DFT results

Q: What does DFT-r2SCAN give for IrCuSn4 in I41/amd?
A: The energy above hull (E_hull) is 46 meV atom⁻¹, the crystal binding energy relative to isolated atoms is 4.11 eV/atom, the density of states at the Fermi energy is 0.29 per eV per atom, the γ_band is 4.08 mJ/(mol K²), the calculated density is 9.33 g/cc and the DFT+SOC formation energy is -0.094 eV/atom.

Q: What does DFT-r2SCAN give for tetragonal ScFe4Al8 in No. 139?
A: The vibrational entropy S_vib at T = 50 K is 9 J/(mol K), the vibrational entropy S_vib at T = 100 K is 57 J/(mol K), the vibrational entropy S_vib at T = 200 K is 188 J/(mol K), the vibrational entropy S_vib at T = 298 K is 294 J/(mol K), the vibrational entropy S_vib at T = 600 K is 504 J/(mol K) and the vibrational entropy S_vib at T = 1000 K is 667 J/(mol K).

Q: What does DFT-r2SCAN give for tetragonal CuAu6Ga in No. 139?
A: The energy above hull (E_hull) is 19 meV atom⁻¹, the crystal binding energy relative to isolated atoms is 3.47 eV/atom, the density of states at the Fermi energy is 0.25 per eV per atom, the γ_band is 4.72 mJ/(mol K²), the calculated density is 16.56 g/cc and the DFT+SOC formation energy is -0.060 eV/atom.

Q: What does PBEsol+DMFT give for HfTiRh6 in P4/mmm?
A: The γ_el is 18.800 mJ/(mol K²).

Q: What does DFT-r2SCAN give for amorphous Co57Fe28B15 (remark: a learned potential made the glass)?
A: The vibrational entropy at 300 K is 3.16 k_B per atom and the E_ZPE is 45.6 meV atom⁻¹.

Q: What does DFT-r2SCAN give for orthorhombic Ni3InAs in No. 59?
A: The energy above hull (E_hull) is 25 meV atom⁻¹, the crystal binding energy relative to isolated atoms is 4.06 eV/atom, the density of states at the Fermi energy is 0.50 per eV per atom, the γ_band is 5.90 mJ/(mol K²) and the calculated density is 8.87 g/cc.

Task: estimate the DFT-r2SCAN result for cubic HfNi4Sn in No. 216.
Answer: energy above hull (E_hull) 56 meV atom⁻¹, crystal binding energy relative to isolated atoms 5.06 eV/atom, density of states at the Fermi energy 0.67 per eV per atom, γ_band 9.48 mJ/(mol K²), calculated density 11.04 g/cc and DFT+SOC formation energy -0.356 eV/atom

Q: What does DFT-r2SCAN give for rhombohedral CaAu4As2 in No. 166?
A: The energy above hull (E_hull) is 128 meV atom⁻¹, the crystal binding energy relative to isolated atoms is 3.38 eV/atom, the density of states at the Fermi energy is 0.12 per eV per atom, the γ_band is 2.03 mJ/(mol K²), the calculated density is 11.58 g/cc and the DFT+SOC formation energy is -0.302 eV/atom.

Task: estimate the DFT-r2SCAN result for Cu6Sn5:Co,Al (4 Co_Cu per 12 Cu sites, 5 Al_Sn per 10 Sn sites) (remark: it fails the test of stability).
Answer: relative formation volume -3.21 %, Δ_fH -0.0779 eV/atom and energy with respect to the most stable combination of other phases 0.18 eV/atom

Task: estimate the DFT-r2SCAN result for Y2Pd3GaGe4 in P-4m2.
Answer: energy above hull (E_hull) 41 meV atom⁻¹, crystal binding energy relative to isolated atoms 4.62 eV/atom, density of states at the Fermi energy 0.23 per eV per atom, γ_band 5.5 mJ/(mol K²) and calculated density 7.79 g/cc

Task: estimate the DFT-r2SCAN result for monoclinic FeIrSe4 in No. 14.
Answer: energy above hull (E_hull) 69 meV atom⁻¹, crystal binding energy relative to isolated atoms 3.96 eV/atom, density of states at the Fermi energy 0.17 per eV per atom, γ_band 2.34 mJ/(mol K²), calculated density 8.47 g/cc and DFT+SOC formation energy -0.304 eV/atom

Task: estimate the PBEsol+DMFT result for PdAgCuS4 in Imma.
Answer: γ_el 8.197 mJ/(mol K²)

Task: estimate the DFT-r2SCAN result for cubic TiRuIrAl in No. 216.
Answer: isochoric heat capacity C_V at T = 50 K 13.2 J/(mol K), isochoric heat capacity C_V at T = 100 K 44.8 J/(mol K), isochoric heat capacity C_V at T = 200 K 78.0 J/(mol K), isochoric heat capacity C_V at T = 298 K 88.8 J/(mol K), isochoric heat capacity C_V at T = 600 K 96.8 J/(mol K) and isochoric heat capacity C_V at T = 1000 K 98.8 J/(mol K)

Task: estimate the r2SCAN+rVV10, harmonic result for tetragonal Sc2BiO in No. 129.
Answer: ratio of the frequencies just above and just below the lowest phonon gap in r2SCAN (1 for a gapless spectrum) 1.03, zero-point energy (ZPE) calculated with r2SCAN 41.0 meV atom⁻¹ and r2SCAN vibrational entropy at 298 K 119.2 J/(mol K)

Q: What does DFT-r2SCAN give for cubic Y2MnS4 in No. 227?
A: The vibrational entropy S_vib at T = 50 K is 18.9 J/(mol K), the vibrational entropy S_vib at T = 100 K is 64.4 J/(mol K), the vibrational entropy S_vib at T = 200 K is 150.5 J/(mol K), the vibrational entropy S_vib at T = 298 K is 212.1 J/(mol K), the vibrational entropy S_vib at T = 600 K is 328.3 J/(mol K) and the vibrational entropy S_vib at T = 1000 K is 416.5 J/(mol K).

Q: What does PBEsol+DMFT give for trigonal Nb2Pt3S6Se4 in No. 156?
A: The γ_el is 14.76 mJ/(mol K²).